With r2SCAN, we obtain for half-Heusler LiInGe (F-43m, #216) a cell volume per atom of 21.0 A^3/atom. With PBEsol, we obtain for cubic antiperovskite La3AlN a ρ(300 K) of 32.2 μΩ-cm.